Sr3NiGa3 [C2/m, #12] / DFT-r2SCAN / mean Sr Bader volume 22.1 Å^3 / mean Ni Bader volume 22.0 Å^3 / mean Ga Bader volume 33.0 Å^3
SrPuH2Cl8 [C2/m] / r2SCAN+rVV10 / mean Sr Bader volume 19.6 Å^3 / mean Pu Bader volume 18.0 Å^3 / mean H Bader volume 3.2 Å^3 / mean Cl Bader volume 33.5 Å^3
YIn3Se4 [R-3m, #166] / r2SCAN+rVV10 / mean Y Bader volume 15.2 Å^3 / mean In Bader volume 24.3 Å^3 / mean Se Bader volume 31.9 Å^3
CaAg2Ge2 [P4/nmm, #129] / DFT-r2SCAN / mean Ca Bader volume 14.9 Å^3 / mean Ag Bader volume 22.0 Å^3 / mean Ge Bader volume 22.3 Å^3